Calculated properties

Within DFT (r2SCAN), Ag2MnSbS4 (space group Pmn21) is found to have an electronic DOS at the Fermi energy of 0.069 per eV per atom.